Within DFT-r2SCAN, BaMn3FeF11 (space group R3c) is found to have a cell volume V (hexagonal axes, 96 atoms) of 1379 Å³ and a volume per atom of 14.36 Å³.
Within DFT-r2SCAN, monoclinic CaP4Sr (space group C2) is found to have a cell volume V of 269.8 Å³, a number of formula units Z of 2 and a volume per atom of 22.48 Å³.
cubic IrLiPbZr (space group F-43m) was studied in DFT-PBEsol, where its cell volume V equals 274.4 Å³ and its number of formula units Z equals 4.
trigonal As2MgO6 (space group P-31m) was studied in r2SCAN+rVV10, where its cell volume V (Z = 1) equals 88.74 Å³ and its volume per atom equals 9.860 Å³.